DFT results

V<sub>2</sub>Ni<sub>2</sub>SrO<sub>8</sub> (R-3, #148)
functional: r2SCAN+U
electron effective mass: 5.80 m0

CaSc2ZrO6 (R3)
functional: HSE06
computed bandgap energy: 6.13 eV

RuLa<sub>6</sub>I<sub>10</sub> (P-1, #2), 99Ru Mössbauer spectroscopy
functional: r2SCAN+rVV10
isomer shift at Ru nuclei with respect to a metallic Ru absorber: 0.50 mm/s
electric quadrupole interaction parameter eQV_zz for ruthenium: 2.55 mm/s
electric field gradient (EFG) V<sub>zz</sub> at ruthenium nuclei: 33.0 ×10²¹ V/m²
η<sub>Q</sub>(Ru): 0.05

Ni<sub>4</sub>ZnO<sub>8</sub> (R-3m, #166)
functional: r2SCAN+U
hull distance: 89 meV per atom
crystal density: 5.20 g/cc

BaP<sub>10</sub> (Cmc2<sub>1</sub>, #36), Si<sub>P</sub> center, lattice site 4a (0 0.41 0.22), growth environment most favourable for its incorporation
functional: r2SCAN with HSE06 band edges
remark: further charges may be stable
formation energy at the VBM for charge state +1: 0.59 eV
formation energy at the VBM for charge state 0: 1.29 eV
formation energy at the VBM for charge state -1: 2.23 eV

CoSbP (P2<sub>1</sub>/c, #14)
functional: HSE06 + spin-orbit coupling
300 K thermoelectric power (TEP) without doping: 214 μV/K
600 K thermoelectric power (TEP) without doping: 128 μV/K
900 K thermoelectric power (TEP) without doping: 96 μV/K

beta-Ga2O3 (C2/m), C on O's site next to Li on Ga's site
functional: HSE06
remark: C_O–Li_Ga(+4) has rearranged away from the named sites
metastable E(4+/3+) - E<sub>VBM</sub>: 3.25 eV
metastable E<sub>CBM</sub> - E(4+/3+): 0.94 eV

In<sub>5</sub>La<sub>3</sub>O<sub>12</sub> (Ia-3d, #230)
functional: r2SCAN+rVV10
shear modulus: 53 GPa
E: 141 GPa

Be2Si2AsP3 (C2), Ga on Si's site
functional: a hydrogen-like model (on r2SCAN's band mass)
remark: a hydrogen-like estimate
acceptor ionisation energy (E<sub>A</sub> − E<sub>V</sub>): 0.06 eV
deepest defect level measured from the nearest band edge: 0.06 eV

Al<sub>2</sub>CuV (P4/mmm, #123), keeping the VPtAl<sub>2</sub> lattice
functional: r2SCAN-L
density of states N(E) averaged over approximately E<sub>F</sub> ± 0.2 eV: 0.413 states/eV per atom
average v<sub>F</sub>: 3.725 10⁵ m/s

Ga<sub>7</sub>Zn<sub>18</sub>Mg<sub>8</sub>Li<sub>7</sub>O<sub>40</sub> (P1, #1), ion: Mn2+, site: Mg
functional: r2SCAN+U, scaled to measurement
Mn²⁺ emission energy (r2SCAN+U): 2.37 eV

C<sub>6</sub>H<sub>7</sub>NO<sub>5</sub> (P-1, #2)
functional: r2SCAN+rVV10 shifted to the HSE06 gap
long-wavelength limit of the optical refractive index n<sub>∞</sub>: 1.71
ε<sub>inf</sub>: 2.91
refractive index at 589 nm: 1.74
optical anisotropy Δn in the long-wavelength limit: 0.445
birefringence at a wavelength of 589 nm: 0.506
constringence: 24

MgCaSiO<sub>4</sub> olivine
functional: HSE06
computed smallest valence-to-conduction band separation at the same k-point: 6.53 eV
computed energy gap including spin-orbit interaction: 6.53 eV

InCoZr (P-62m, #189)
functional: r2SCAN
DOS at E<sub>F</sub>: 0.67 per eV per atom

PdCa<sub>4</sub>Ba (P2<sub>1</sub>/m, #11)
functional: r2SCAN
Ba 5p orbital occupancy per atom: 6.0
E<sub>F</sub>-referenced center of mass of the occupied Ba 5p partial DOS: -14.81 eV
Pd 4d orbital occupancy per atom: 9.7
E<sub>F</sub>-referenced center of mass of the occupied Pd 4d partial DOS: -3.08 eV

Hf<sub>2</sub>NpBa<sub>3</sub>O<sub>9</sub> (P-3m1, #164)
functional: r2SCAN
electron effective mass: 41.00 m0

ReHgO<sub>4</sub>Cl (C2/m, #12)
functional: r2SCAN+rVV10
Hg 5d orbital occupancy per atom: 9.9
band center ε_5d − E<sub>VBM</sub> of occupied Hg states: -4.72 eV
Re 5d orbital occupancy per atom: 3.8
band center ε_5d − E<sub>VBM</sub> of occupied Re states: -4.61 eV
O 2p orbital occupancy per atom: 4.7
band center ε_2p − E<sub>VBM</sub> of occupied O states: -2.53 eV

HgTlO (C2/m, #12)
functional: r2SCAN+rVV10 shifted to the HSE06 gap
computed energy difference ΔE (absorption onset minus band gap): 0.69 eV
photon energy hν at the 10 per micron onset of direct absorption: 2.24 eV
α at 589 nm (direct transitions only): 5.6 per μm
ideal solar cell efficiency η (thickness L = 0.5 μm, direct absorption): 14.2 %

AlTa6C3S6 (C2/m)
functional: r2SCAN
reflectance trough wavelength: 610 nm
reflectance at the dip minimum: 32 %

OsCrKO<sub>6</sub> (P312, #149)
functional: r2SCAN shifted to the HSE06 gap
ordinary index n<sub>o</sub> at 589 nm (E ⊥ c): 3.42
real part of the refractive index for E ∥ c at 589 nm: 2.25

β-(Al<sub>x</sub>Ga<sub>1−x</sub>)<sub>2</sub>O<sub>3</sub> (x = 0.25)/β-Al<sub>0.5</sub>In<sub>0.25</sub>Ga<sub>1.25</sub>O<sub>3</sub> heterojunction on a (010) β-Ga<sub>2</sub>O<sub>3</sub> substrate
functional: a dielectric-dependent hybrid + spin-orbit coupling
ΔE<sub>c</sub> (β-Al<sub>0.5</sub>In<sub>0.25</sub>Ga<sub>1.25</sub>O<sub>3</sub> relative to β-Al<sub>0.5</sub>Ga<sub>1.5</sub>O<sub>3</sub>): -0.234 eV
computed band gap E<sub>g</sub> of β-Al<sub>0.5</sub>Ga<sub>1.5</sub>O<sub>3</sub>: 5.44 eV
computed band gap E<sub>g</sub> of β-Al<sub>0.5</sub>In<sub>0.25</sub>Ga<sub>1.25</sub>O<sub>3</sub>: 5.17 eV

IrCoMn<sub>2</sub> (I-4m2, #119)
functional: r2SCAN
Mn 3d PDOS at E<sub>F</sub> (states/eV/Mn atom): 0.39
Co 3d PDOS at E<sub>F</sub> (states/eV/Co atom): 0.77
Ir 5d PDOS at E<sub>F</sub> (states/eV/Ir atom): 0.55

CuNbO3 (R-3)
functional: r2SCAN
electron effective mass for density of states calculations: 12 m0
effective conduction band density of states (300 K): 9.8e+20 per cm³
E<sub>CB2</sub> − E<sub>CB1</sub>: 0.09 eV
hole mass: 9.2 m0
valence-band density-of-states effective mass: 22 m0
N<sub>v</sub> at 300 K: 2.7e+21 per cm³

Sc<sub>6</sub>Sb<sub>5</sub>Se (C2/m, #12)
functional: r2SCAN
bulk modulus K: 72 GPa

C<sub>2</sub>H<sub>7</sub>N<sub>7</sub>O<sub>3</sub> (Fdd2, #43)
functional: r2SCAN+rVV10 shifted to the HSE06 gap
n<sub>a</sub>(589 nm): 1.57
b-axis refractive index at 589 nm: 1.73
real part of the refractive index for E ∥ c at 589 nm: 1.60

AlInN<sub>2</sub> (I-42d, #122), N<sub>i</sub> center, in equilibrium with the host's decomposition products
functional: r2SCAN with HSE06 band edges
remark: further charges may be stable
defect formation energy at mid-gap: 3.48 eV

Pa<sub>2</sub>SrRb<sub>2</sub>O<sub>7</sub> (I4/mmm, #139)
functional: r2SCAN shifted to the HSE06 gap
long-wavelength limit of the optical refractive index n<sub>∞</sub>: 1.84
ε<sub>inf</sub>: 3.39
refractive index at 589 nm: 1.87
optical anisotropy Δn in the long-wavelength limit: 0.058
birefringence at a wavelength of 589 nm: 0.060
constringence: 40

AlGaSr<sub>2</sub>Se<sub>5</sub> (Cmc2<sub>1</sub>, #36), Li<sub>Sr</sub> center, site 4a: 0 0.12 0
functional: r2SCAN+rVV10 with HSE06 band edges
remark: further charges may be stable
number of unpaired spins in charge state 0: 1
number of unpaired spins in charge state -1: 0.00

LaC2AtO6 (C2/c)
functional: r2SCAN
electron effective mass: 5.40 m0

(100)-oriented NiYGe<sub>2</sub> surface (Cmcm, #63), 8.1 Å thick film
functional: r2SCAN
electron work function: 4.06 eV

Sn<sub>6</sub>Fe<sub>6</sub>Zr (P6/mmm, #191)
functional: r2SCAN
total magnetic moment per atom: 0.00 μB/atom

NiTe<sub>2</sub>Se<sub>2</sub> (C2/m, #12)
functional: r2SCAN+rVV10
computed energy gap including spin-orbit interaction: 0.00 eV